- CoPdSbAs [Pmm2]: r²SCAN volume of the unit cell 136.0 Å³, number of atoms in the cell 8, volume per atom 17.00 Å³
- orthorhombic Ag1 Ba1 S1 Te2 Y1 [Cmcm]: GGA-PBEsol volume of the unit cell (Z = 4) 671.0 Å³